Computed values

- Sr5CaS6 [C2/m], at 600 K: r²SCAN+rVV10 lattice thermal conductivity 3.7 W/(m K), isotopically pure lattice thermal conductivity 3.7 W/(m K), lattice thermal conductivity in 100 nm grains 2.4 W/(m K), lattice thermal diffusivity 2.4 mm²/s, isochoric heat capacity 1.54 MJ/(m³ K), heat capacity weighted anharmonic linewidth percent of frequency 3.0